{"formula": "In3Ge2Bi2", "sg": "C2/m", "xc": "HSE12s", "average DOS within approximately ±0.2 eV of the Fermi level [states/eV per atom]": 0.292}